Computed values

1. Cs₂AgPmI₆ [P3̄m1, no. 164]: HSE06 (remark: 4f levels left out) calculated min. direct gap 3.35 eV, calculated SOC-corrected band gap 3.16 eV, calculated direct band gap with SOC 3.22 eV
2. Y₈Zn₂S [C2/m, no. 12]: r²SCAN S NQCC (absolute value) 1.07 MHz, max. NQR freq. (S) 0.544 MHz
3. NaV₂O₄ [Pmc2₁, no. 26]: r²SCAN+U vanadium 3d occupation number per atom 3.0, DOS-weighted average of E − E_VBM over occupied V 3d states -3.31 eV, oxygen 2p occupation number per atom 5.0, DOS-weighted average of E − E_VBM over occupied O 2p states -4.50 eV
4. NiRu₃Al₄ [Pmmm, no. 47]: anisotropic Eliashberg theory in r²SCAN superconducting transition temperature from anisotropic Eliashberg theory in r2SCAN, including any correction for spin-orbit coupling 0.0 K
5. Cs₆SnO [C2/m, no. 12]: r²SCAN+rVV10 density 3.36 g/cm3, energy relative to competing phases 41 meV per atom, cohesive energy 1.91 eV per atom, total DOS at the Fermi energy 0.18 per eV per atom
6. CsMoO₂F₃ [Imma, no. 74]: r²SCAN elastic stiffness C11 57.1 GPa, elastic stiffness C12 15.0 GPa, elastic stiffness C13 16.7 GPa, elastic stiffness C22 40.4 GPa, elastic stiffness C23 9.1 GPa, elastic stiffness C33 36.7 GPa
7. Zn₃In₂O₆ [R3m, no. 160]: HSE06 optical permittivity ε_opt 3.94, index of refraction 1.99, birefringence Δn 0.019, R (below Eg) 0.109, electronic polarizability αe 16.5 Å³ per formula unit
8. Mg₂Sn₂As₃P [C2, no. 5]: r²SCAN+rVV10, without spin-orbit coupling, over all directions me* 0.12 m₀
9. Pd₆InSb [P4/mmm, no. 123]: r²SCAN lattice parameter along the a axis 5.673 Å, unit cell dimension c 4.003 Å, density 11.28 g/cm3, average distance from each atom to its closest neighbor 2.832 Å
10. LiLa2RuO6 [P21/c], +1% uniaxial strain along [100]: r²SCAN magnetic moment per atom 0.3 Bohr magnetons per atom
11. amorphous Co79Hf16Ta5: r²SCAN (remark: a learned potential made the glass) density 11.0 g/cm3
12. WMo₃S₈ [P6̄m2, no. 187]: r²SCAN and r²SCAN+rVV10 refractive index for light polarized perpendicular to the c axis 3.785, nc 2.385
13. VOF [P2₁/c, no. 14]: r²SCAN+U first-neighbor distance r(V–O) 2.01 Å, first-neighbor distance r(V–F) 2.08 Å
14. La3AlS6 [Cmc21]: r²SCAN+rVV10 me* 1.10 m₀
15. K₂SrP₄O₁₂ [I4̄, no. 82], T = 300 K: r²SCAN median phonon mean free path for heat conduction 8.8 nm, median phonon group velocity (heat-carrying modes) 2.6 km s⁻¹, median phonon lifetime (heat-carrying modes) 3.2 ps
16. NiCu₂Al₆ [I4/mmm, no. 139], (101) surface, nonmagnetic calculation: r²SCAN E_vac − EF 4.5 eV
17. ScMn₆AlGe₅ [P6̄m2, no. 187]: r²SCAN volume 15 Å3/atom
18. Ag2ZnSn [P4/mmm]: r²SCAN mean Bader effective charge QB of Ag -0.14 e, mean Bader effective charge QB of Zn 0.20 e, mean Bader effective charge QB of Sn 0.08 e
19. Cs₂BeCrS₄ [Fddd, no. 70]: r²SCAN+rVV10 energy offset ΔE to the next same-spin valence band 0.02 eV
20. Mg₁₄ZrBi [Amm2, no. 38]: r²SCAN formation energy from the elements 0.0 eV per atom
21. YSc₂Hf₆Al₃ [P4/mmm, no. 123]: r²SCAN K0 91 GPa
22. LaSb₂B₂N [I4/mmm, no. 139]: PET-OMAD-S (machine-learned potential) lowest Γ-point phonon frequency excluding acoustic modes (imaginary reported as negative) -122.8 1/cm
23. Sc₄Ni₃Si [Pmm2, no. 25]: r²SCAN density of states at the Fermi level 0.89 per eV per atom
24. Fr₂NiH₆ [Fm3̄m, no. 225]: r²SCAN mean atoms-in-molecules (AIM) basin volume for Fr 44.2 Å^3, mean atoms-in-molecules (AIM) basin volume for Ni 11.8 Å^3, mean atoms-in-molecules (AIM) basin volume for H 10.7 Å^3